| formula | symmetry | functional | convex hull distance ΔE_hull [meV/atom] | cohesive energy (E_coh) [eV per atom] | DOS(EF) [per eV per atom] | γ_bare [mJ/(mol K²)] | volumetric mass density [g/cm^3] |
|---|---|---|---|---|---|---|---|
| V2FePd8 | C2/m | DFT-r2SCAN | 34 | 4.47 | 0.79 | 20.5 | 10.49 |